We ran r2SCAN meta-GGA on Y₆AuC₃ in P2₁/m, monoclinic and found that its electronic density of states at the Fermi level N(EF) is 0.54 per eV per atom.